Crystal, Space group, System, Theory, Result, observed
Cs4ZrTe3Se, R3c, -, r2SCAN+rVV10 with independent particles and HSE06's gap, electronic permittivity by independent particles 4.52; Abbe number 7.8; spread of the onset of absorption between polarisations 0.02 eV; limiting solar efficiency of a film 500 nm thick 2.8 %; absorption coefficient at 589 nm 0.00 per μm, -
BiSeI, Pmmn, -, r2SCAN+rVV10 with independent particles and r2SCAN+rVV10's gap, electronic permittivity by independent particles 13.93; spread of the onset of absorption between polarisations 0.29 eV, -
InSiTe3, R-3, "gap: HSE06, wavelength: 589, thickness: 50", r2SCAN+rVV10 with independent particles and HSE06's gap, electronic permittivity by independent particles 10.88, -
Rb2MgCdSb2, P-6m2, -, r2SCAN+rVV10 with independent particles and HSE06's gap, electronic permittivity by independent particles 8.44; spread of the onset of absorption between polarisations 1.32 eV; limiting solar efficiency of a film 500 nm thick 29.1 %; absorption coefficient at 589 nm 5.76 per μm, -
LiMnF4, P21/c, "gap: HSE06, wavelength: 589, thickness: 500", r2SCAN+U with independent particles and HSE06's gap, electronic permittivity by independent particles 2.44, -
Hg6(PF6)Te4F3, R3, -, r2SCAN with independent particles and HSE06's gap, electronic permittivity by independent particles 4.00; Abbe number 11.0; spread of the onset of absorption between polarisations 0.02 eV; absorption coefficient at 589 nm 0.00 per μm, -
rhombohedral NaAsF6, -, "gap: own, wavelength: 589, thickness: 500", r2SCAN with independent particles and r2SCAN's gap, electronic permittivity by independent particles 1.96, -
In2ZrBr6, I4/m, -, r2SCAN+rVV10 with independent particles and HSE06's gap, electronic permittivity by independent particles 5.03; Abbe number 10.3; spread of the onset of absorption between polarisations 0.03 eV; limiting solar efficiency of a film 500 nm thick 2.2 %; absorption coefficient at 589 nm 0.00 per μm, -
ZrSe2S, P21/m, "gap: HSE06, wavelength: 589, thickness: 500", r2SCAN+rVV10 with independent particles and HSE06's gap, electronic permittivity by independent particles 9.36, -
monoclinic NiP2, C2/c, -, r2SCAN with independent particles and r2SCAN's gap, electronic permittivity by independent particles 21.95; spread of the onset of absorption between polarisations 0.51 eV, -
SrCaAl4Se8, P422, -, r2SCAN with independent particles and G0W0's gap, electronic permittivity by independent particles 4.81; Abbe number 23.9; spread of the onset of absorption between polarisations 0.05 eV; absorption coefficient at 230 nm 17.30 per μm, -
KNbMoO6, P1, -, r2SCAN with independent particles and HSE06's gap, electronic permittivity by independent particles 4.92; Abbe number 17.2; spread of the onset of absorption between polarisations 0.34 eV; absorption coefficient at 589 nm 0.00 per μm, -
corundum-type In2O3, R-3c, -, r2SCAN with independent particles and G0W0's gap, electronic permittivity by independent particles 3.97, "In2O3 (bixbyite, Ia-3): electronic permittivity 4.6"
SbSI, C2/m, "gap: own, wavelength: 589, thickness: 500", r2SCAN+D4 with independent particles and r2SCAN+D4's gap, electronic permittivity by independent particles 9.85, "SbSI (phase not stated): electronic permittivity 10 (along c, 295 K)"
CdZnGe2As4, I-4, -, r2SCAN with independent particles and r2SCAN's gap, electronic permittivity by independent particles 14.97; spread of the onset of absorption between polarisations 0.08 eV, -
LiAlSeBr2, C2221, "gap: HSE06, wavelength: 589, thickness: 500", r2SCAN with independent particles and HSE06's gap, electronic permittivity by independent particles 3.47, -
SrCa2Mg6N6, P-3m1, -, r2SCAN with independent particles and HSE06's gap, electronic permittivity by independent particles 4.92; Abbe number 13.3; spread of the onset of absorption between polarisations 0.07 eV; limiting solar efficiency of a film 500 nm thick 3.1 %; absorption coefficient at 589 nm 0.00 per μm, -
KLaO2, R-3m, "gap: HSE06, wavelength: 589, thickness: 500", r2SCAN with independent particles and HSE06's gap, electronic permittivity by independent particles 3.37, -
LiInP2Se6, P-31c, -, r2SCAN+rVV10 with independent particles and HSE06's gap, electronic permittivity by independent particles 7.28; spread of the onset of absorption between polarisations 0.33 eV; limiting solar efficiency of a film 500 nm thick 9.1 %; absorption coefficient at 589 nm 0.00 per μm, -
LiCuZrS3, Cmc21, "gap: HSE06, wavelength: 589, thickness: 500", r2SCAN+rVV10 with independent particles and HSE06's gap, electronic permittivity by independent particles 8.04, -
Ba3Hf2SbO9, P3m1, -, r2SCAN with independent particles and HSE06's gap, electronic permittivity by independent particles 4.38; Abbe number 19.4; spread of the onset of absorption between polarisations 0.06 eV; absorption coefficient at 589 nm 0.00 per μm, -
KMnVO4, P321, "gap: HSE06, wavelength: 589, thickness: 500", r2SCAN+U with independent particles and HSE06's gap, electronic permittivity by independent particles 3.49, -
InSn2I4Cl, Fmm2, "gap: HSE06, wavelength: 589, thickness: 500", r2SCAN+rVV10 with independent particles and HSE06's gap, electronic permittivity by independent particles 7.15, -
Sn2TeSe, P21/m, "gap: G0W0, wavelength: 1064, thickness: 500", r2SCAN with independent particles and G0W0's gap, electronic permittivity by independent particles 25.92, -
Te2Cl, Cmcm, -, "an independent-particle absorption spectrum (r2SCAN+D4, shifted to HSE06's gap)", electronic permittivity by independent particles 18.11; long-wave birefringence by independent particles 1.523; long-wave refractive index by independent particles 4.26; theoretical height of the onset of absorption above the band gap 0.11 eV, -
Ba2Zn2As2O, P-4m2, -, r2SCAN with independent particles and r2SCAN's gap, electronic permittivity by independent particles 9.53; spread of the onset of absorption between polarisations 0.94 eV, -
La3BiS6, P21/m, "gap: HSE06, wavelength: 589, thickness: 500", r2SCAN+rVV10 with independent particles and HSE06's gap, electronic permittivity by independent particles 8.22, -
BaNb2Te4, Pmm2, -, r2SCAN+rVV10 with independent particles and G0W0's gap, electronic permittivity by independent particles 14.44; spread of the onset of absorption between polarisations 0.17 eV, -
Cs2PtI6, Fm-3m, -, r2SCAN+rVV10 with independent particles and r2SCAN+rVV10's gap, electronic permittivity by independent particles 6.54; spread of the onset of absorption between polarisations 0.00 eV, -
Rb2KTaOS3, Cm, "gap: HSE06, wavelength: 1064, thickness: 500", r2SCAN with independent particles and HSE06's gap, electronic permittivity by independent particles 3.89, -
GaSbO4, Cmmm, "gap: HSE06, wavelength: 589, thickness: 500", r2SCAN with independent particles and HSE06's gap, electronic permittivity by independent particles 3.76, -
Bi3O2SCl3, P4mm, "gap: HSE06, wavelength: 589, thickness: 500", r2SCAN+rVV10 with independent particles and HSE06's gap, electronic permittivity by independent particles 8.05, -